Within DFT-HSE06, a La dopant on a Sr site in cubic SrTiO3 (Pm-3m) (remark: further charges may be stable; The perfect crystal gains by a distortion that a defect or a carrier set off in another calculation, so it is probably unstable at 0 K, and these numbers are for the undistorted form) is found to have a transition level above valence band (+1/0) of 3.34 eV and a transition level below conduction band (+1/0) of 0.00 eV.
Ga on Si's site next to Sn on Si's site in alpha-quartz SiO2 (P3221) was studied in PBE0, where its transition level above valence band (0/-1) equals 1.98 eV.